r²SCAN gives a random alloy of Mg0.877Sn0.123O (Fm-3m) (remark: The cell didn't keep the structure that is given, since its atoms moved up to 1.1 Å from their sites and it was strained by 7%, so its values are those of a distorted form) an enthalpy of formation of -2.60 eV atom⁻¹.
r²SCAN+U predicts that orthorhombic RbMnHfF7 (Cmcm) has an enthalpy of formation of -3.61 eV atom⁻¹.
r²SCANh gives orthorhombic TiPoO4 (Cmc21) an enthalpy of formation of -2.17 eV atom⁻¹.
GGA-PBEsol gives tetragonal NpCuNO (P4/nmm) an enthalpy of formation of -1.04 eV atom⁻¹.